{"compound": "Rb2Mg2H4ClF", "space_group": "I4/mmm", "method": "r²SCAN+SOC", "unit-cell volume (20 atoms) [Å³]": 321.9}
{"compound": "indium bismuthide", "space_group": "P4/nmm", "method": "DFT-PBE", "unit-cell volume (4 atoms) [Å³]": 125.2, "volume per atom [Å³]": 31.30}
{"compound": "Ba3Sc2O5Cl2", "space_group": "I4/mmm", "method": "r²SCAN0", "unit-cell volume (Z = 2) [Å³]": 432.7}
{"compound": "Sc2BiSe", "space_group": "R-3m", "method": "DFT-PBEsol", "unit-cell volume (hexagonal axes, Z = 3) [Å³]": 272.2}
{"compound": "Pd8Te2S", "space_group": "C2/m", "method": "DFT (r2SCAN)", "unit-cell volume [Å³]": 368.5, "number of formula units Z": 2}
{"compound": "Cd3AsI3", "space_group": "Pmm2", "method": "r²SCAN+rVV10", "unit-cell volume (7 atoms) [Å³]": 254.5}
{"compound": "In2GaAs2Sb", "space_group": "Imm2", "method": "DFT-PBEsol", "unit-cell volume [Å³]": 338.7, "number of formula units Z": 2}
{"compound": "H4P2O7", "space_group": "P1", "method": "r²SCAN+rVV10", "unit-cell volume [Å³]": 152.9, "number of formula units Z": 1}
{"compound": "MgHg3SeTe3", "space_group": "P3m1", "method": "M06-SX", "unit-cell volume [Å³]": 267.0, "number of formula units Z": 1}
{"compound": "Ta5WC6", "space_group": "C2/m", "method": "DFT (r2SCAN)", "unit-cell volume (Z = 2) [Å³]": 263.6}
{"compound": "CrCoRuSi", "space_group": "F-43m", "method": "DFT (r2SCAN)", "unit-cell volume (Z = 4) [Å³]": 191.0, "volume per atom [Å³]": 11.94}
{"compound": "V3Rh5", "space_group": "Amm2", "method": "DFT (r2SCAN)", "unit-cell volume [Å³]": 214.7, "number of formula units Z": 2}
{"compound": "RhPt2Sn2", "space_group": "P-3m1", "method": "DFT (LDA)", "unit-cell volume (Z = 1) [Å³]": 93.03, "volume per atom [Å³]": 18.61}
{"compound": "LiLuF4", "space_group": "I41/a", "method": "HSE06+D3", "unit-cell volume (24 atoms) [Å³]": 271.9, "volume per atom [Å³]": 11.33}
{"compound": "Pt(NH3)4Cl2·4NH3", "space_group": "P2_1/c", "method": "r²SCAN+rVV10", "unit-cell volume [Å³]": 643.3, "number of atoms in the cell": 70}
{"compound": "CdZnO2", "space_group": "Pmc21", "method": "SevenNet-l3i5 (machine-learned potential)", "unit-cell volume (8 atoms) [Å³]": 116.8}